Computed values

Li₂HgSnS₂Se₂ [Fmm2] was studied in DFT-PBEsol, where its cell volume V equals 765.2 Å³ and its number of formula units Z equals 4.